Simulation summary

r2SCAN predicts that HfTiCu2Ge4 in P4mm has a cell volume (8 atoms) of 124.0 Å³.
LDA+U gives alpha-UO3 in P-3m1, No. 164 a cell volume (4 atoms) of 50.11 Å³.
r2SCAN predicts that Cu2HfTe2Se in C2/m has a cell volume (Z = 4) of 572.4 Å³ and a volume per atom of 23.85 Å³.
LDA predicts that B-Ta2O5 in C2/c, No. 15 has a unit cell volume (Z = 4) of 323.5 Å³.
HSE06 gives Cs2GaH4Cl in P4/mmm, No. 123 a volume of the unit cell of 219.6 Å³ and a number of atoms in the cell of 8.
r2SCAN+D3(BJ) gives Nb2W2Se5Te3 in Pm, No. 6 a cell volume V of 278.3 Å³ and a number of formula units Z of 1.
HSE06+D3 gives Eu3S4 in I-43d, No. 220 a cell volume of 595.3 Å³ and a number of formula units Z of 4.
r2SCAN predicts that Ca4Ni2RuC5 in C2/m, No. 12 has a cell volume (24 atoms) of 385.4 Å³.